* SrCO3 (R3m): r²SCAN unit cell volume (hexagonal axes) 192.4 Å³, number of formula units Z 3, volume per atom 12.83 Å³
* orthorhombic Ba4PdAg3 (Pmm2, No. 25): r²SCAN unit cell volume 278.5 Å³, number of atoms in the cell 8
* tetragonal Li2PdH2 (I4/mmm, No. 139): HSE unit cell volume (10 atoms) 98.20 Å³, volume per atom 9.820 Å³
* tetragonal MgZnSi2P4 (I-4, No. 82): HSE unit cell volume 319.5 Å³, number of atoms in the cell 16, volume per atom 19.97 Å³
* triclinic CaC2 (P-1, No. 2): DFT-LDA unit cell volume 44.34 Å³, number of atoms in the cell 3
* Ti4N3O (Cmmm): HSE unit cell volume 150.9 Å³, number of atoms in the cell 16
* orthorhombic SnSi7C2 (Imm2, No. 44): GGA-PBEsol unit cell volume 303.3 Å³, number of formula units Z 2
* Ru4PdSi5 (P4/mmm): HSE unit cell volume 125.6 Å³, number of atoms in the cell 10, volume per atom 12.56 Å³